Compound, Symmetry, Theory, Formation energy [eV per atom]
ZrHfZn, I4mm, HSE06 hybrid DFT, -0.19
Bi2MgSnO6, R3, r2SCAN meta-GGA, -1.78